Calculated properties

According to r2SCAN+rVV10, trigonal Ba3OS2 in P-3m1 has an isochoric specific heat at 298 K of 0.291 J/(g K).